First-principles data

When BiTeI (P3m1) is calculated with PBEsol's bands and phonons, by Fröhlich's formula, the Fröhlich parameter max(α_e, α_h) is 3.3.
When half-Heusler BiMgLi is calculated with PBEsol's bands and phonons, by Fröhlich's formula, the Fröhlich parameter max(α_e, α_h) is 0.3.